Computed values

DFT-r2SCAN predicts that BHf3Sn in Cmcm, No. 63 has a shear modulus of 85.4 GPa, a Young's modulus of 211 GPa, a Poisson ratio of 0.23, a density of 11.6 g/cm³, a hydrostatic bulk modulus of 130 GPa and a universal anisotropy index of 0.36.
r²SCAN+rVV10 predicts that C22H18CoN2O10 in P-1, No. 2 has a shear modulus of 12.1 GPa, a Young's modulus of 32.4 GPa, a Poisson ratio of 0.34, a density of 1.86 g/cm³, a hydrostatic bulk modulus of 19.2 GPa and a universal anisotropy index of 23.
DFT-r2SCAN gives ORhSc3 in Cmcm, No. 63 a shear modulus of 44.4 GPa, a Young's modulus of 119 GPa, a Poisson ratio of 0.34, a density of 5.24 g/cm³, a hydrostatic bulk modulus of 125 GPa and a universal anisotropy index of 0.83.
DFT-r2SCAN predicts that Pt2SbAs in P3m1 has a shear modulus of 24.6 GPa, a Young's modulus of 68.9 GPa, a Poisson ratio of 0.40, a density of 11.4 g/cm³, a hydrostatic bulk modulus of 113 GPa and a universal anisotropy index of 1.6.
DFT-r2SCAN gives MgPd7Te2 in I4/mmm, No. 139 a shear modulus of 37.1 GPa, a Young's modulus of 101 GPa, a Poisson ratio of 0.37, a density of 9.52 g/cm³, a hydrostatic bulk modulus of 127 GPa and a universal anisotropy index of 1.3.
r²SCAN+rVV10 gives CuHgSe2 in I-42d a shear modulus of 13 GPa and a Young's modulus of 36 GPa.
DFT-r2SCAN predicts that AlFe2Mo in Fm-3m, No. 225 has a shear modulus of 93 GPa and a Young's modulus of 234 GPa.
DFT-r2SCAN predicts that Nb4Ni6Ta3 in R-3m, No. 166 has a shear modulus of 99.3 GPa, a Young's modulus of 259 GPa, a Poisson ratio of 0.30, a density of 11.3 g/cm³, a hydrostatic bulk modulus of 220 GPa and a universal anisotropy index of 0.11.
DFT-r2SCAN predicts that AgPd4Te in P2_1/m, No. 11 has a shear modulus of 30.5 GPa, a Young's modulus of 83.4 GPa, a Poisson ratio of 0.37, a density of 10.7 g/cm³, a hydrostatic bulk modulus of 94.8 GPa and a universal anisotropy index of 1.4.
DFT-r2SCAN gives InNi5V in P4/mmm, No. 123 a shear modulus of 70.2 GPa, a Young's modulus of 184 GPa, a Poisson ratio of 0.31, a density of 8.42 g/cm³, a hydrostatic bulk modulus of 162 GPa and a universal anisotropy index of 0.62.
DFT-r2SCAN gives FeNi9Y2 in Cmmm, No. 65 a shear modulus of 75.8 GPa, a Young's modulus of 196 GPa, a Poisson ratio of 0.30, a density of 7.85 g/cm³, a hydrostatic bulk modulus of 159 GPa and a universal anisotropy index of 0.10.
DFT-r2SCAN predicts that MgSb2Te4 in R-3m has a shear modulus of 15 GPa and a Young's modulus of 36 GPa.
r²SCAN+rVV10 predicts that Bi4Ir in R-3m, No. 166 has a shear modulus of 8.8 GPa, a Young's modulus of 24.1 GPa, a Poisson ratio of 0.37, a density of 10.7 g/cm³, a hydrostatic bulk modulus of 27.0 GPa and a universal anisotropy index of 1.2.
DFT-r2SCAN predicts that ScZr4Zn in P4/mmm has a shear modulus of 36.3 GPa, a Young's modulus of 95.5 GPa, a Poisson ratio of 0.31, a density of 5.96 g/cm³, a hydrostatic bulk modulus of 85.8 GPa and a universal anisotropy index of 1.3.
DFT-r2SCAN predicts that GeMgSr in Pnma, No. 62 has a shear modulus of 34.8 GPa, a Young's modulus of 82.4 GPa, a Poisson ratio of 0.19, a density of 3.96 g/cm³, a hydrostatic bulk modulus of 42.3 GPa and a universal anisotropy index of 0.67.
DFT-r2SCAN gives Ag6Al4Ge2O12Sr in C2/m, No. 12 a shear modulus of 62 GPa.
DFT-r2SCAN predicts that NiRe in P4/mmm, No. 123 has a shear modulus of 117 GPa and a Young's modulus of 312 GPa.
DFT-r2SCAN gives Co3Ru in P-6m2, No. 187 a shear modulus of 112 GPa and a Young's modulus of 292 GPa.
DFT-r2SCAN predicts that YMn4Ga8 in I4/mmm has a shear modulus of 45.2 GPa, a Young's modulus of 114 GPa, a Poisson ratio of 0.26, a density of 6.95 g/cm³, a hydrostatic bulk modulus of 76.8 GPa and a universal anisotropy index of 0.08.
r²SCAN+rVV10 predicts that Br2IORb5 in Immm, No. 71 has a shear modulus of 7.5 GPa, a Young's modulus of 19.3 GPa, a Poisson ratio of 0.29, a density of 3.55 g/cm³, a hydrostatic bulk modulus of 15.1 GPa and a universal anisotropy index of 1.3.
DFT-r2SCAN predicts that Ru2Th in Fd-3m, No. 227 has a shear modulus of 11.8 GPa, a Young's modulus of 34.7 GPa, a Poisson ratio of 0.47, a density of 12.9 g/cm³, a hydrostatic bulk modulus of 178 GPa and a universal anisotropy index of 1.1.
DFT-r2SCAN predicts that Bi4Cu3O14V2 in P-1, No. 2 has a shear modulus of 31.7 GPa, a Young's modulus of 80.9 GPa, a Poisson ratio of 0.27, a density of 7.27 g/cm³, a hydrostatic bulk modulus of 50.4 GPa and a universal anisotropy index of 2.6.
DFT-r2SCAN gives Ba2Cu2P2Te2O13 in C2/c a shear modulus of 27.2 GPa, a Young's modulus of 71.4 GPa, a Poisson ratio of 0.31, a density of 5.22 g/cm³, a hydrostatic bulk modulus of 54.1 GPa and a universal anisotropy index of 5.4.
DFT-r2SCAN gives La6PdRh2Ru in R3, No. 146 a shear modulus of 15.7 GPa, a Young's modulus of 42.4 GPa, a Poisson ratio of 0.35, a density of 6.96 g/cm³, a hydrostatic bulk modulus of 46.7 GPa and a universal anisotropy index of 0.19.